Calculated properties

With r²SCAN, we obtain for Lu₃IrO₇ in No. 11 an average Bader volume of Lu of 11.8 Å3, an average Bader volume of Ir of 11.4 Å3 and an average Bader volume of O of 12.5 Å3.
Calculations on PdAu₂Zn₃ in No. 123 with r²SCAN yield an average Bader volume of Pd of 16.9 Å3, an average Bader volume of Au of 19.9 Å3 and an average Bader volume of Zn of 11.3 Å3.
With r²SCAN, we obtain for Sc₃Pd₂Zn₇ in No. 166 an average Bader volume of Sc of 12.5 Å3, an average Bader volume of Pd of 19.6 Å3 and an average Bader volume of Zn of 16.9 Å3.
With r²SCAN, we obtain for SrMgRh2Ga2 in P-3m1 an average Bader volume of Sr of 20.5 Å3, an average Bader volume of Mg of 5.5 Å3, an average Bader volume of Rh of 25.8 Å3 and an average Bader volume of Ga of 20.3 Å3.
With r²SCAN, we obtain for Zr6VIr5 in Cmmm an average Bader volume of Zr of 13.2 Å3, an average Bader volume of V of 15.0 Å3 and an average Bader volume of Ir of 23.8 Å3.
With r²SCAN, we obtain for Zr4In2CO in P-3m1 an average Bader volume of Zr of 15.5 Å3, an average Bader volume of In of 27.8 Å3, an average Bader volume of C of 14.6 Å3 and an average Bader volume of O of 11.0 Å3.
Calculations on CePtSb in No. 216 with r2SCAN+rVV10 yield an average Bader volume of Ce of 20.8 Å3, an average Bader volume of Pt of 25.4 Å3 and an average Bader volume of Sb of 29.9 Å3.
Calculations on K2MgPuCl6 in P21/c with r2SCAN+U yield an average Bader volume of K of 21.8 Å3, an average Bader volume of Mg of 5.6 Å3, an average Bader volume of Pu of 24.1 Å3 and an average Bader volume of Cl of 34.0 Å3.
With r²SCAN, we obtain for Zr₂CBi in No. 194 an average Bader volume of Zr of 14.4 Å3, an average Bader volume of C of 15.7 Å3 and an average Bader volume of Bi of 30.8 Å3.
With r²SCAN, we obtain for ScRuAl in No. 107 an average Bader volume of Sc of 10.8 Å3, an average Bader volume of Ru of 26.1 Å3 and an average Bader volume of Al of 12.1 Å3.
With r²SCAN, we obtain for Sr4RuNbO8 in Cmmm an average Bader volume of Sr of 16.7 Å3, an average Bader volume of Ru of 11.1 Å3, an average Bader volume of Nb of 8.7 Å3 and an average Bader volume of O of 14.0 Å3.
Calculations on La₂Mg₆Ag₃ in No. 189 with r²SCAN yield an average Bader volume of La of 26.9 Å3, an average Bader volume of Mg of 13.9 Å3 and an average Bader volume of Ag of 43.7 Å3.
With r2SCAN+rVV10, we obtain for CsCeS₂ in No. 166 an average Bader volume of Cs of 37.2 Å3, an average Bader volume of Ce of 20.9 Å3 and an average Bader volume of S of 34.0 Å3.
Calculations on LiNd2HO3 in Immm with r²SCAN yield an average Bader volume of Li of 2.5 Å3, an average Bader volume of Nd of 16.0 Å3, an average Bader volume of O of 13.2 Å3 and an average Bader volume of H of 7.4 Å3.
Calculations on Na₂InCrS₄ in No. 10 with r²SCAN yield an average Bader volume of Na of 9.1 Å3, an average Bader volume of In of 14.6 Å3, an average Bader volume of Cr of 10.2 Å3 and an average Bader volume of S of 28.2 Å3.
Calculations on Ru₂HfAl in No. 123 with r²SCAN yield an average Bader volume of Ru of 20.9 Å3, an average Bader volume of Hf of 11.9 Å3 and an average Bader volume of Al of 6.7 Å3.
With r2SCAN+U, we obtain for BiCrAsO₆ in No. 5 an average Bader volume of Bi of 17.6 Å3, an average Bader volume of Cr of 6.8 Å3, an average Bader volume of As of 5.9 Å3 and an average Bader volume of O of 12.7 Å3.
Calculations on EuMo₆Se₈ in No. 148 with r²SCAN yield an average Bader volume of Eu of 20.5 Å3, an average Bader volume of Mo of 14.2 Å3 and an average Bader volume of Se of 26.9 Å3.
With r²SCAN, we obtain for SrYPd2Al4 in Amm2 an average Bader volume of Sr of 18.6 Å3, an average Bader volume of Y of 17.8 Å3, an average Bader volume of Pd of 32.8 Å3 and an average Bader volume of Al of 15.8 Å3.
With r²SCAN, we obtain for YCuSnS₃ in No. 63 an average Bader volume of Y of 14.1 Å3, an average Bader volume of Cu of 12.9 Å3, an average Bader volume of Sn of 22.1 Å3 and an average Bader volume of S of 26.1 Å3.
With r2SCAN+U+rVV10, we obtain for C₁₂H₂₄Ca₂CoN₆O₂₄ in No. 2 an average Bader volume of Ca of 11.5 Å3, an average Bader volume of Co of 9.3 Å3, an average Bader volume of C of 7.1 Å3, an average Bader volume of O of 16.5 Å3, an average Bader volume of N of 10.8 Å3 and an average Bader volume of H of 2.5 Å3.
Calculations on Ti₄GaSi in No. 124 with r²SCAN yield an average Bader volume of Ti of 13.6 Å3, an average Bader volume of Ga of 20.4 Å3 and an average Bader volume of Si of 20.6 Å3.
With r²SCAN, we obtain for Zr₃Ni₂PtAl₃ in No. 189 an average Bader volume of Zr of 14.6 Å3, an average Bader volume of Ni of 22.8 Å3, an average Bader volume of Pt of 31.8 Å3 and an average Bader volume of Al of 9.2 Å3.
Calculations on AuScAs₂O₇ in No. 5 with r²SCAN yield an average Bader volume of Au of 22.0 Å3, an average Bader volume of Sc of 8.6 Å3, an average Bader volume of As of 7.5 Å3 and an average Bader volume of O of 14.4 Å3.